Simulation summary

inverse spinel magnesium orthostannate [Imma], chlorine at the oxygen position (ClO), Wyckoff site 8h, x = 0, y = 0.02, z = 0.24, growth conditions giving the lowest defect formation energy by r2SCAN with HSE06 band edges (remark: further charges may be stable) -> formation energy with the Fermi level at midgap 0.62 eV
Mg2CdTe3 [Cc], interstitial Mg, in the growth that favours it most by r2SCAN+rVV10 with HSE06 band edges (remark: further charges may be stable) -> formation energy with the Fermi level at midgap 1.38 eV
tetragonal AgMgAsO4 [I-4], aluminum at the magnesium position (AlMg), atomic chemical potentials pinned by the products of host decomposition by r2SCAN with HSE06 band edges (remark: further charges may be stable) -> formation energy with the Fermi level at midgap 0.33 eV
triclinic In4Sn3O12 [P1], fluorine at the oxygen position (FO), Wyckoff position 1a at (0.08, 0.59, 0.91), chemical potentials most favourable to the defect by r2SCAN with HSE06 band edges (remark: further charges may be stable; Its formation energy is below zero at every Fermi level, so either the crystal takes up this defect in bulk, or a competing phase that would limit it isn't listed) -> formation energy with the Fermi level at midgap -1.63 eV
monoclinic Cu2CdSnSe3S [Cm], fluorine at the sulfur position (FS), growth conditions giving the lowest defect formation energy by r2SCAN with HSE06 band edges -> formation energy with the Fermi level at midgap 0.98 eV
monoclinic TiGeTe6 [C2/m], germanium vacancy defect (VGe), growth conditions giving the lowest defect formation energy by r2SCAN+rVV10 with HSE06 band edges (remark: further charges may be stable) -> formation energy with the Fermi level at midgap 0.90 eV
trigonal Ag2Sc2HfS6 [P-31m], sulfur vacancy defect (VS), growth conditions giving the lowest defect formation energy by r2SCAN with HSE06 band edges (remark: further charges may be stable; The perfect crystal gains by a distortion that a defect or a carrier set off in another calculation, so it is probably unstable at 0 K, and these numbers are for the undistorted form) -> formation energy with the Fermi level at midgap 2.50 eV
monoclinic Sr2VN3 [C2/c], nitrogen interstitial (N_i), growth conditions giving the lowest defect formation energy by r2SCAN with HSE06 band edges (remark: further charges may be stable) -> formation energy with the Fermi level at midgap 2.01 eV